DFT results

Crystal & Symmetry & Functional & Result \\
\hline
ZrP$_{2}$O$_{5}$F$_{4}$ & P2$_{1}$/m & r2SCAN+rVV10 & volume of the conventional unit cell 320.2 Å³; number of atoms in the cell 24; volume per atom 13.34 Å³ \\
Ca3SnTi2O9 & Cmmm & LDA+U & volume of the conventional unit cell 354.7 Å³; number of atoms in the cell 30 \\
PtAs & P6$_{3}$/mmc & PET-OMat-S (machine-learned potential) & unit cell volume (4 atoms) 73.12 Å³ \\
Nd2TiVO6 & C2/m & r²SCAN & unit-cell volume (20 atoms) 239.2 Å³ \\
SnGe$_{2}$O$_{4}$ & Pmc2$_{1}$ & MACE-MPA-0 (machine-learned potential) & cell volume 403.4 Å³; number of formula units Z 4 \\
AlNiPtHf & F-43m & r²SCAN & conventional cell volume 244.1 Å³; number of formula units Z 4; volume per atom 15.26 Å³ \\
SnTe & P6$_{3}$/mmc & MS-B86bl & cell volume V (4 atoms) 129.4 Å³ \\
CoGe$_{2}$ & Fm-3m & HSE06 & volume of the unit cell (Z = 4) 173.1 Å³ \\
wurtzite AlSb & P6$_{3}$mc & LDA & unit cell volume 113.5 Å³; number of formula units Z 2; volume per atom 28.38 Å³ \\
Sr2IrAuC & P4/mmm & MACE-MPA-0 (machine-learned potential) & unit cell volume (5 atoms) 119.4 Å³ \\
Ba3Mg2In9 & Immm & r²SCAN & unit-cell volume (28 atoms) 818.4 Å³ \\
AlBiSe & Cmc21 & r²SCAN & unit cell volume 355.8 Å³; number of atoms in the cell 12; volume per atom 29.65 Å³ \\
C$_{22}$H$_{30}$N$_{12}$NiO$_{8}$ & P-1 & r2SCAN+rVV10 & volume of the conventional unit cell 649.7 Å³; number of atoms in the cell 73 \\
AlMo & P4/nmm & PBEsol & unit cell volume 60.16 Å³; number of atoms in the cell 4 \\
GaInSc$_{2}$O$_{6}$ & R3 & SevenNet-0 (machine-learned potential) & unit-cell volume (hexagonal axes) 353.4 Å³; number of formula units Z 3 \\
Cu2HfSe3 & P21/m & PET-OMat-S+D3(BJ) (machine-learned potential) & unit cell volume (12 atoms) 243.7 Å³ \\
AlScO$_{3}$ & R3c & HSEsol & conventional cell volume (hexagonal axes, 30 atoms) 286.5 Å³ \\
HgP$_{2}$ & Pna2$_{1}$ & PET-OMAD-S (machine-learned potential) & volume of the conventional unit cell 271.0 Å³; number of atoms in the cell 12; volume per atom 22.59 Å³ \\
TaRu6Al5 & Cmmm & r²SCAN & cell volume V 328.6 Å³; number of formula units Z 2 \\
GaIn$_{2}$B$_{2}$P$_{5}$ & R3m & PBEsol & volume of the unit cell (hexagonal axes, Z = 3) 553.2 Å³; volume per atom 18.44 Å³ \\
HgPbAsBi & R3m & PBE & unit cell volume (hexagonal axes) 442.9 Å³; number of formula units Z 3 \\
V$_{7}$HfMnAg$_{7}$F$_{48}$ & C2/m & r2SCANh & cell volume V (128 atoms) 1974 Å³ \\
In$_{2}$MgSiN$_{4}$ & P2$_{1}$/c & r²SCAN & unit cell volume (Z = 4) 421.4 Å³; volume per atom 13.17 Å³ \\
Nb4Ru7Ge6 & Im-3m & r²SCAN & volume of the conventional unit cell 513.7 Å³; number of atoms in the cell 34 \\